r2SCAN predicts that ditungsten boride/6H-SiC(0001) has an areal energy density of the interface of 2.79 J m⁻².
DD-RSH-CAM predicts that N at the O position in Nd₂Ti₂O₅S₂ in I4/mmm (site 8g at 0 0.5 0.1) (remark: further charges may be stable; 4f levels left out) has a (-/+) transition level above the valence band of 0.15 eV and a (-/+) transition level below the conduction band of 2.60 eV.
r2SCAN+rVV10 gives KIn3Br4 in P2/c a convex hull distance ΔE_hull of 40 meV atom⁻¹, a crystal binding energy relative to isolated atoms of 2.86 eV atom⁻¹ and a crystal density of 4.39 g cm⁻³.
HSE06 predicts that CeNiUO6 in P-31c has a largest magnitude of the magnetisation integrated over one Ni-centred atomic sphere of 1.70 μB.
PET-MAD-S 1.6 (machine-learned potential) gives Pb₂CGe in P6₃mc a cell volume per atom of 25.3 A^3/atom.
r2SCAN+rVV10 gives BaAuScTe₂Se in Cmcm an electric field gradient Vzz at Ba of 1.35 ×10²¹ V/m², a magnitude of the Ba quadrupole coupling constant of 7.73 MHz, a highest zero-field quadrupole resonance frequency of the Ba nuclei of 3.88 MHz, an electric field gradient Vzz at Sc of 1.74 ×10²¹ V/m² and a (Vxx − Vyy)/Vzz at the Sc site of 0.42.
r2SCAN gives Cu₄Ag in Pmmn a formation energy per atom of 0.05 eV atom⁻¹.
r2SCAN+rVV10 with HSE06 band edges predicts that tetraindium tritelluride (010) covered by strontium selenide (100) has a VBO (SrSe − In₄Te₃) of -1.24 eV and a CBO (SrSe − In₄Te₃) of 1.23 eV.
r2SCAN gives DyFe2Ge2 in I4/mmm a DOS at the Fermi level of 0.32 per eV per atom.
r2SCAN predicts that CaPdAs₂ in Cmcm has an electric field gradient Vzz at Ca of 0.73 ×10²¹ V/m², a (Vxx − Vyy)/Vzz at the Ca site of 0.64, a magnitude of the Ca quadrupole coupling constant of 0.718 MHz and a highest zero-field quadrupole resonance frequency of the Ca nuclei of 0.147 MHz.
r2SCAN gives V₃FeRu₄ in R3̄m a V 3d electron count per atom (filled states) of 3.8, a normalized first moment of the occupied V 3d projected density of states about EF of -2.85 eV, a Fe 3d electron count per atom (filled states) of 6.4, a normalized first moment of the occupied Fe 3d projected density of states about EF of -3.76 eV, a Ru 4d electron count per atom (filled states) of 7.3 and a normalized first moment of the occupied Ru 4d projected density of states about EF of -3.43 eV.
r2SCAN predicts that BaSr₂CaPt in P4/mmm has an energy width ΔE of the hyperbolic window of 0.00 eV and an average interband dielectric loss factor ε″ over the 800–2500 nm band of 26.
r2SCAN+U predicts that La₂MgCrO₆ in C2/m has an electric field gradient Vzz at La of 11.0 ×10²¹ V/m², a (Vxx − Vyy)/Vzz at the La site of 0.94, a magnitude of the La quadrupole coupling constant of 54.8 MHz, a highest zero-field quadrupole resonance frequency of the La nuclei of 10.6 MHz, an electric field gradient Vzz at Mg of 0.23 ×10²¹ V/m² and a (Vxx − Vyy)/Vzz at the Mg site of 0.86.
r2SCAN gives Ti₆Os₇Al₁₆ in Fm3̄m a modulus of the Ti atomic spin moment with SO coupling of 0.37 μB.
HSE06 predicts that Sn₅SSe₄ in I4/mmm has a bulk modulus of 53 GPa.
r2SCAN gives half-Heusler titanium cobalt antimonide in F4̄3m a powder SHG coefficient of 19.8 pm/V, a largest second-harmonic generation d coefficient for all-parallel polarisations of 27.1 pm/V, a refractive index n of 4.294 and a Miller δ of 0.004 pm/V.